Calculated properties

BaK3Si8 (P6/mmm, hexagonal)
functional: r2SCAN
formation energy per atom: -0.07 eV per atom

Ga2Rh3W (P4/mmm, tetragonal)
functional: r2SCAN
formation energy per atom: -0.52 eV per atom

AlBaN7O2Si5 (P1, triclinic)
functional: r2SCAN
formation energy per atom: -1.78 eV per atom

RuSiZr (P-62m, hexagonal)
functional: r2SCAN
formation energy per atom: -0.99 eV per atom

Fr2KPo4Ta (I-42m, tetragonal)
functional: r²SCAN+rVV10
formation energy per atom: -0.68 eV per atom

Sb (R-3m)
functional: r²SCAN+D4
formation energy per atom: 0.03 eV per atom
measured: Sb (amorphous, IV explosive): formation enthalpy 0.11 eV/atom (298 K)

Cs2HgCl4 (Pnma)
functional: r²SCAN+rVV10
formation energy per atom: -1.73 eV per atom

AuHf3Pt2 (P4/mmm, tetragonal)
functional: PBEsol
formation energy per atom: -0.79 eV per atom

Ca3Cu2Sb3 (Cmcm, orthorhombic)
functional: r2SCAN
formation energy per atom: -0.78 eV per atom

CuF6Hf (C2/m, monoclinic)
functional: r²SCAN+U
formation energy per atom: -3.23 eV per atom

Lu2S2Te (Immm, orthorhombic)
functional: HSE06
formation energy per atom: -2.01 eV per atom

Be2CdS2Se (Cmc21, orthorhombic)
functional: SG4
remark: doubtful: it includes the strain energy of another functional's geometry
formation energy per atom: -0.79 eV per atom

FePd9Sb2 (P4/mmm, tetragonal)
functional: r2SCAN
formation energy per atom: -0.30 eV per atom

BiO9Ta3 (P21/m, monoclinic)
functional: r2SCAN
formation energy per atom: -2.78 eV per atom

tungsten tetraboride (WB4) (P63/mmc, hexagonal)
functional: r2SCAN
formation energy per atom: -0.24 eV per atom

Ca2O3Sr (Immm, orthorhombic)
functional: RPA@r²SCAN
formation energy per atom: -2.93 eV per atom